{"formula": "VSi2O6", "sg": "P-1", "case": "element: Li", "xc": "the filling of voids (a learned potential's choice of filling)", "Li atoms taken up per formula unit": 0.5}